{"formula": "Ge3 La2 Mg3", "sg": "Pnma", "xc": "PET-MAD, harmonic, on a structure that the potential relaxed and DFT didn't", "ratio of the lowest phonon gap's upper edge to its lower (1 if there is no gap) by a learned potential": 1.08, "zero-point energy by a learned potential [meV per atom]": 29.1, "vibrational entropy at 298 K by a learned potential [J/(mol K)]": 282.4}
{"formula": "CaAg2HfO4", "sg": "Pbcn", "xc": "PET-MAD, harmonic, on a structure that the potential relaxed and DFT didn't", "ratio of the lowest phonon gap's upper edge to its lower (1 if there is no gap) by a learned potential": 1.03, "zero-point energy by a learned potential [meV per atom]": 54.8, "vibrational entropy at 298 K by a learned potential [J/(mol K)]": 208.0}
{"formula": "Cu7 Na14 O28 Sn2 Ti5", "sg": "C2/m", "xc": "a learned potential, harmonic, on a structure that the potential relaxed and DFT didn't", "ratio of the lowest phonon gap's upper edge to its lower (1 if there is no gap) by a learned potential": 1, "zero-point energy by a learned potential [meV per atom]": 61.3, "vibrational entropy at 298 K by a learned potential [J/(mol K)]": 1081}
{"formula": "Ba3 Zn4", "sg": "Immm", "xc": "a learned potential, harmonic, on a structure that the potential relaxed and DFT didn't", "ratio of the lowest phonon gap's upper edge to its lower (1 if there is no gap) by a learned potential": 1, "zero-point energy by a learned potential [meV per atom]": 15.1, "vibrational entropy at 298 K by a learned potential [J/(mol K)]": 354.9}
{"formula": "Nb2 O7 Sn2", "sg": "C2/m", "xc": "a learned potential, harmonic, on a structure that the potential relaxed and DFT didn't", "ratio of the lowest phonon gap's upper edge to its lower (1 if there is no gap) by a learned potential": 1.09, "zero-point energy by a learned potential [meV per atom]": 59.5, "vibrational entropy at 298 K by a learned potential [J/(mol K)]": 270}
{"formula": "La1 Pd2 Ti4", "sg": "P4/nmm", "xc": "a learned potential, harmonic, on a structure that the potential relaxed and DFT didn't", "ratio of the lowest phonon gap's upper edge to its lower (1 if there is no gap) by a learned potential": 1, "zero-point energy by a learned potential [meV per atom]": 30.6, "vibrational entropy at 298 K by a learned potential [J/(mol K)]": 243.6}
{"formula": "Sr3Y2Si3", "sg": "Pc", "xc": "a learned potential, harmonic, on a structure that the potential relaxed and DFT didn't", "ratio of the lowest phonon gap's upper edge to its lower (1 if there is no gap) by a learned potential": 1.07, "zero-point energy by a learned potential [meV per atom]": 28.3, "vibrational entropy at 298 K by a learned potential [J/(mol K)]": 289.6}
{"formula": "MgGa2Se2S2", "sg": "R-3m", "xc": "a learned potential, harmonic, on a structure that the potential relaxed and DFT didn't", "ratio of the lowest phonon gap's upper edge to its lower (1 if there is no gap) by a learned potential": 1.15, "zero-point energy by a learned potential [meV per atom]": 38.1, "vibrational entropy at 298 K by a learned potential [J/(mol K)]": 210.0}
{"formula": "Ag3 Nb1 Ni1 O5", "sg": "P-1", "xc": "PET-OMat, harmonic, on a structure that the potential relaxed and DFT didn't", "ratio of the lowest phonon gap's upper edge to its lower (1 if there is no gap) by a learned potential": 1.04, "zero-point energy by a learned potential [meV per atom]": 51.0, "vibrational entropy at 298 K by a learned potential [J/(mol K)]": 277}
{"formula": "K2 Na1 O5 Ru1", "sg": "P31", "xc": "a learned potential, harmonic, on a structure that the potential relaxed and DFT didn't", "ratio of the lowest phonon gap's upper edge to its lower (1 if there is no gap) by a learned potential": 1.1, "zero-point energy by a learned potential [meV per atom]": 55.9, "vibrational entropy at 298 K by a learned potential [J/(mol K)]": 233.1}
{"formula": "As1 Bi1 O3", "sg": "Pna21", "xc": "a learned potential, harmonic, on a structure that the potential relaxed and DFT didn't", "ratio of the lowest phonon gap's upper edge to its lower (1 if there is no gap) by a learned potential": 1.1, "zero-point energy by a learned potential [meV per atom]": 60.1, "vibrational entropy at 298 K by a learned potential [J/(mol K)]": 126.5}
{"formula": "magnesium ferrite (MgFe2O4)", "sg": "Cmcm", "xc": "a learned potential, harmonic, on a structure that the potential relaxed and DFT didn't", "ratio of the lowest phonon gap's upper edge to its lower (1 if there is no gap) by a learned potential": 1, "zero-point energy by a learned potential [meV per atom]": 67.1, "vibrational entropy at 298 K by a learned potential [J/(mol K)]": 120.4, "experimental value": "MgFe2O4 (Fd-3m): standard entropy = 123.9 J/(mol K) (298 K)"}